Calculated properties

r²SCAN+U run on Ag2Mn3V3O12 (space group C2/c) finished: O 2p electron count per atom (filled states) = 4.9, centre of gravity of the occupied O 2p states with respect to the top of the valence band = -4.07 eV
Slack's formula on r²SCAN's elastic constants run on Ta9Ir8AuGa2Ge7 (space group I-4m2) finished: lattice thermal conductivity at 300 K from the Slack model = 3.5 W m-1 K-1